PBEsol predicts that Ag2NiSn (space group No. 25) has a unit-cell volume of 129.3 Å³, a number of formula units Z of 2 and a volume per atom of 16.17 Å³. MACE-MPA-0 (machine-learned potential) gives Sc2InAl3N6 (space group No. 156) a unit-cell volume of 152.7 Å³, a number of formula units Z of 1 and a volume per atom of 12.73 Å³. PET-OMat-S (machine-learned potential) predicts that Rh4CoPtAl6 (space group No. 123) has a unit-cell volume (Z = 1) of 161.1 Å³. r2SCAN gives Ta3BeB5 (space group No. 155) a unit-cell volume (hexagonal axes, Z = 3) of 251.9 Å³. r2SCAN gives SnGe8C (space group No. 8) a unit-cell volume of 428.1 Å³ and a number of atoms in the cell of 20. PBEsol predicts that Heusler Ni2VSn (space group No. 225) has a unit-cell volume of 212.0 Å³, a number of atoms in the cell of 16 and a volume per atom of 13.25 Å³. r2SCAN+D4 predicts that CsRbO2Cl (space group No. 8) has a unit-cell volume (Z = 2) of 290.0 Å³. LDA predicts that SiGeO4 (space group No. 65) has a unit-cell volume of 101.3 Å³ and a number of formula units Z of 2. optPBE-vdW gives Pb3SnS2Se2 (space group Cmmm) a unit-cell volume of 456.0 Å³, a number of atoms in the cell of 16 and a volume per atom of 28.50 Å³. r2SCAN predicts that La3Fe2Ga3 (space group No. 12) has a unit-cell volume (Z = 2) of 368.6 Å³. PET-MAD-S 1.6 (machine-learned potential) gives Mg4LaY (space group No. 216) a unit-cell volume of 649.5 Å³, a number of formula units Z of 4 and a volume per atom of 27.06 Å³. r2SCAN gives Cu2Ge2SiAs4 (space group I-4m2) a unit-cell volume of 756.4 Å³ and a number of formula units Z of 4. PET-MAD-S 1.6 (machine-learned potential) predicts that MgZnSe2 (space group No. 156) has a unit-cell volume of 98.21 Å³, a number of atoms in the cell of 4 and a volume per atom of 24.55 Å³. r2SCAN+D3(BJ) predicts that S (space group Cmcm) has a unit-cell volume (8 atoms) of 191.0 Å³. LDA predicts that K2Ag2TiS4 (space group C222) has a unit-cell volume (18 atoms) of 413.2 Å³ and a volume per atom of 22.96 Å³. PBEsol gives Ge3Si4C7 (space group R3m) a unit-cell volume (hexagonal axes, 42 atoms) of 461.6 Å³. PBE+D3(BJ) predicts that WReSe4 (space group No. 187) has a unit-cell volume of 117.8 Å³ and a number of formula units Z of 1. PBE gives Sr3ZrTi2O9 (space group P4/mmm) a unit-cell volume of 195.5 Å³, a number of atoms in the cell of 15 and a volume per atom of 13.03 Å³. PBEsol predicts that LaMnIrP2 (space group No. 22) has a unit-cell volume (60 atoms) of 992.0 Å³ and a volume per atom of 16.53 Å³. r2SCAN+rVV10 gives NbNF2 (space group No. 62) a unit-cell volume of 205.6 Å³ and a number of atoms in the cell of 16. PBEsol gives Ti6AuPd (space group No. 200) a unit-cell volume of 126.4 Å³ and a number of atoms in the cell of 8. r2SCAN+rVV10 predicts that AgZr3Te6 (space group R-3) has a unit-cell volume (hexagonal axes) of 868.5 Å³, a number of atoms in the cell of 30 and a volume per atom of 28.95 Å³. HSE06 predicts that pyrochlore Y2Ge2O7 (space group No. 227) has a unit-cell volume (Z = 8) of 968.9 Å³. PBEsol gives ZrSi3O8 (space group No. 115) a unit-cell volume (Z = 1) of 239.5 Å³. PET-OMAD-S (machine-learned potential) predicts that Zr4N3 (space group No. 65) has a unit-cell volume (Z = 2) of 189.5 Å³ and a volume per atom of 13.53 Å³. r2SCAN gives InGaSn2 (space group No. 123) a unit-cell volume of 99.61 Å³ and a number of atoms in the cell of 4. PBEsol gives Zr3In2Zn (space group No. 123) a unit-cell volume of 120.4 Å³ and a number of atoms in the cell of 6. PBEsol gives simple hexagonal Si (space group No. 191) a unit-cell volume of 14.87 Å³ and a number of atoms in the cell of 1. BLYP predicts that AlB2-type YB2 (space group P6/mmm) has a unit-cell volume of 37.29 Å³ and a number of atoms in the cell of 3. OFR2 predicts that CsTe (space group No. 55) has a unit-cell volume of 345.2 Å³ and a number of atoms in the cell of 8. r2SCAN predicts that Ni12Cu3Zn (space group No. 123) has a unit-cell volume (16 atoms) of 172.3 Å³. PET-MAD-S 1.6 (machine-learned potential) predicts that TaWCo6 (space group P-6m2) has a unit-cell volume (8 atoms) of 91.32 Å³.